At the r²SCAN level, trigonal FrPtAtO6 (P312, No. 149) shows an energy above hull of 64 meV/atom, a density of 6.93 g/cm³ and a formation energy with spin-orbit coupling of -0.599 eV/atom.
At the r2SCAN+rVV10 level, tetragonal C8H24FeN2Se10Sn4 (I-4, No. 82) shows an energy above hull of 79 meV/atom, a cohesive energy of 3.77 eV/atom, a density of 3.30 g/cm³ and a formation energy with spin-orbit coupling of -0.237 eV/atom.
At the r2SCAN+rVV10 level, K2MgZn2Se4 (C2/m) shows an energy above hull of 0.0 meV/atom, a cohesive energy of 3.18 eV/atom and a density of 4.12 g/cm³.
Measurements on (NH4)4P2O7 (C2/c) find a density of 1.61 g/cm³. At the r2SCAN+rVV10 level, monoclinic (NH4)4P2O7 (C2/c, No. 15) shows an energy above hull of 0.0 meV/atom, a cohesive energy of 3.97 eV/atom and a density of 1.65 g/cm³.
At the r²SCAN level, LiMg2ScSe4 (P2/m) shows an energy above hull of 42 meV/atom, a cohesive energy of 4.00 eV/atom and a density of 4.24 g/cm³.
According to r2SCAN+rVV10, orthorhombic Ba5Ti2As6 (Pbam, No. 55) has an energy above hull of 78 meV/atom, a cohesive energy of 4.26 eV/atom and a density of 4.94 g/cm³.
At the r2SCAN+rVV10 level, triclinic C22H32F12N8P2Pd (P-1, No. 2) shows an energy above hull of 193 meV/atom, a cohesive energy of 4.57 eV/atom and a density of 1.93 g/cm³.
At the r2SCAN+rVV10 level, tetragonal LiTl2PSe4 (I-4, No. 82) shows an energy above hull of 44 meV/atom, a cohesive energy of 3.11 eV/atom, a density of 5.84 g/cm³ and a formation energy with spin-orbit coupling of -0.489 eV/atom.
At the r2SCAN+rVV10 level, monoclinic PdPtS4 (C2/m, No. 12) shows an energy above hull of 58 meV/atom, a cohesive energy of 4.15 eV/atom, a density of 6.04 g/cm³ and a formation energy with spin-orbit coupling of -0.337 eV/atom.
According to r2SCAN+rVV10, orthorhombic CsAgSe4 (P212121, No. 19) has an energy above hull of 0.0 meV/atom, a cohesive energy of 2.94 eV/atom and a density of 5.14 g/cm³.
At the r2SCAN+U level, monoclinic LiNiF4 (C2/m, No. 12) shows an energy above hull of 8 meV/atom and a density of 3.89 g/cm³.
At the r²SCAN level, rhombohedral BaBe8As6 (R-3, No. 148) shows an energy above hull of 71 meV/atom, a cohesive energy of 3.62 eV/atom and a density of 4.10 g/cm³.
At the r²SCAN level, Ti3Au4Sn4 (I-42m) shows an energy above hull of 0.0 meV/atom, a cohesive energy of 4.06 eV/atom, a density of 9.42 g/cm³ and a formation energy with spin-orbit coupling of -0.385 eV/atom.
According to r2SCAN+rVV10, RbLuMgS3 (Cmcm) has an energy above hull of 69 meV/atom, a cohesive energy of 4.66 eV/atom and a density of 4.13 g/cm³.
At the r2SCAN+U level, monoclinic Ag2CuFeO4 (P2/m, No. 10) shows an energy above hull of 8 meV/atom and a density of 6.86 g/cm³.
At the r2SCAN+rVV10 level, tetragonal CuCd2GaSe4 (I-42m, No. 121) shows an energy above hull of 21 meV/atom, a cohesive energy of 3.20 eV/atom and a density of 5.64 g/cm³.
At the r2SCAN+rVV10 level, rhombohedral K4LaAc3Se8 (R-3m, No. 166) shows an energy above hull of 2 meV/atom, a cohesive energy of 4.66 eV/atom, a density of 4.99 g/cm³ and a formation energy with spin-orbit coupling of -2.092 eV/atom.
According to r²SCAN, tetragonal LaOS (I4/mmm, No. 139) has an energy above hull of 38 meV/atom, a cohesive energy of 6.10 eV/atom and a density of 5.02 g/cm³.
At the r2SCAN+rVV10 level, triclinic C16H11N3O2 (P-1, No. 2) shows an energy above hull of 285 meV/atom, a cohesive energy of 5.32 eV/atom and a density of 1.50 g/cm³.
At the r2SCAN+U level, triclinic Mg3Ti9O20 (P1, No. 1) shows an energy above hull of 0.0 meV/atom and a density of 3.72 g/cm³.
At the r2SCAN+rVV10 level, triclinic In3AsSe6 (P-1, No. 2) shows an energy above hull of 35 meV/atom, a cohesive energy of 3.23 eV/atom and a density of 5.44 g/cm³.
According to r²SCAN, rhombohedral K6AgF12 (R-3, No. 148) has an energy above hull of 53 meV/atom, a cohesive energy of 3.14 eV/atom and a density of 2.63 g/cm³.
Measurements on SnF4 (I4/mmm) find a cohesive energy of 3.69 eV per atom (heats of formation) and a formation enthalpy of -1188 kJ/mol (298.15 K). Measurements on SnF4 (tetragonal, I4/mmm) find a density of 4.78 g/cm³ (298 K). At the r2SCAN+rVV10 level, SnF4 (Ccce) shows an energy above hull of 54 meV/atom, a cohesive energy of 4.02 eV/atom, a density of 5.57 g/cm³ and a formation energy with spin-orbit coupling of -2.614 eV/atom.
At the r²SCAN level, BaSrCe2O6 (P21/m) shows an energy above hull of 21 meV/atom, a cohesive energy of 6.30 eV/atom and a density of 6.02 g/cm³.
At the r2SCAN+rVV10 level, tetragonal MgMnTe2 (P-4m2, No. 115) shows an energy above hull of 19 meV/atom, a cohesive energy of 3.35 eV/atom, a density of 4.32 g/cm³ and a formation energy with spin-orbit coupling of -0.770 eV/atom.
At the r2SCAN+rVV10 level, monoclinic C7H8O3 (P21/c, No. 14) shows an energy above hull of 249 meV/atom, a cohesive energy of 4.83 eV/atom and a density of 1.55 g/cm³.
At the r2SCAN+rVV10 level, CuC10N3H9Cl2 (C2) shows an energy above hull of 228 meV/atom, a cohesive energy of 4.90 eV/atom and a density of 1.90 g/cm³.
According to r²SCAN, monoclinic La4B6O15 (C2/c, No. 15) has an energy above hull of 23 meV/atom, a cohesive energy of 7.00 eV/atom and a density of 5.33 g/cm³.
According to r²SCAN, cubic FrTaN2 (Fd-3m, No. 227) has an energy above hull of 0.0 meV/atom, a density of 8.10 g/cm³ and a formation energy with spin-orbit coupling of -1.082 eV/atom.
At the r2SCAN+rVV10 level, tetragonal CsPb(BF4)Br2 (P-4m2, No. 115) shows an energy above hull of 28 meV/atom, a cohesive energy of 4.37 eV/atom, a density of 4.62 g/cm³ and a formation energy with spin-orbit coupling of -2.484 eV/atom.
According to r²SCAN, Ca2HgOsO6 (R3) has an energy above hull of 47 meV/atom, a cohesive energy of 4.84 eV/atom, a density of 6.49 g/cm³ and a formation energy with spin-orbit coupling of -1.865 eV/atom.
At the r2SCAN+U level, monoclinic Li2CoAlO4 (C2/m, No. 12) shows an energy above hull of 0.0 meV/atom and a density of 4.26 g/cm³.